Computed values

Within r2SCAN+rVV10, gold monosulfide (AuS) (space group C2/m, monoclinic) (absolute temperature 600 K) is found to have a lattice thermal conductivity along the a axis of 1.2 W m⁻¹ K⁻¹, a κ_L,b of 12 W m⁻¹ K⁻¹ and a κ_lat (c axis) of 4.6 W m⁻¹ K⁻¹.